Simulation summary

compound & space group & theory & remark & result \\
\hline
orthorhombic Rb₂MgTe₂ (rubidium magnesium telluride) & Ibam, No. 72 & r2SCAN+rVV10 & - & net magnetic moment 0.00 μB per formula unit \\
hexagonal PuRhAl intermetallic & P6̄2m, No. 189 & HISS & not the ground state & net moment 5.32 μB/formula unit \\
cubic Zr₄Ni₇Ge₆ (zirconium nickel germanide) & Im3̄m, No. 229 & DFT-r2SCAN & - & magnetic moment 3.40 μB/formula unit \\
rock-salt TbSe & Fm-3m & DFT-HSE06 & other calculations of this phase find no net moment & total spin moment per formula unit 6.06 μB \\